First-principles data

Q: What does r2SCAN give for cubic Y4ZnAl12 [Im-3m, cubic]?
A: The colour CIELAB (L*) is 85, the colour CIELAB (a*) is -1, the colour CIELAB (b*) is 0.00 and the colour CIELAB (C*) is 1.